Computed values

Q: What does r2SCAN+rVV10 give for orthorhombic Ca<sub>2</sub>PbGeTe<sub>4</sub> (space group Cmmm)?
A: The cell volume (Z = 2) is 497.8 Å³.

Q: What does r2SCAN+U give for monoclinic Co<sub>2</sub>As<sub>2</sub>O<sub>5</sub> (space group C2)?
A: The volume of the unit cell (Z = 4) is 656.6 Å³.

Q: What does DFT-LDA give for rhombohedral BaNi<sub>2</sub>Cd (space group R-3m)?
A: The unit cell volume (hexagonal axes, 12 atoms) is 255.9 Å³.

Task: estimate the r2SCAN+rVV10 result for K2AgP (space group Cmcm).
Answer: volume of the conventional unit cell (Z = 4) 438.7 Å³

Task: estimate the MACE-MPA-0 (machine-learned potential) result for tetragonal TaSbSe<sub>5</sub> (space group I4mm).
Answer: unit cell volume (Z = 2) 663.0 Å³ and volume per atom 47.36 Å³

Task: estimate the GFN1-xTB (tight binding) result for orthorhombic SnGeSi (space group Imm2).
Answer: conventional cell volume 311.5 Å³ and number of formula units Z 4

Task: estimate the r2SCAN meta-GGA result for orthorhombic Ba<sub>3</sub>ZnO (space group Cmcm).
Answer: cell volume (Z = 4) 652.4 Å³

Task: estimate the DFT (PBEsol) result for rhombohedral Ga<sub>3</sub>B<sub>2</sub>Sb<sub>5</sub> (space group R3m).
Answer: unit cell volume (hexagonal axes) 720.6 Å³ and number of atoms in the cell 30